* lead tin telluride (PbSnTe$_{2}$) (R$\bar{3}$m), Cl interstitial: a hydrogen-like model (on r2SCAN+rVV10's band mass) (remark: a hydrogen-like estimate) acceptor charge transition level referenced to the VBM 0.00 eV, depth of the defect's deepest level from the nearer band edge 0.00 eV
* barium niobium oxide (BaNb$_{2}$O$_{4}$) (Cmm2), H interstitial: a hydrogen-like model (on r2SCAN's band mass) (remark: a hydrogen-like estimate) acceptor charge transition level referenced to the VBM 0.04 eV, depth of the defect's deepest level from the nearer band edge 0.04 eV
* ordered Mg$_{0.25}$Cd$_{0.75}$Te (Amm2), Bi substituting for Te: r2SCAN+rVV10, against HSE06's band edges acceptor charge transition level referenced to the VBM 0.82 eV, depth of the defect's deepest level from the nearer band edge 0.82 eV, defect emission peak energy 0.85 eV, classical capture barrier 0.75 eV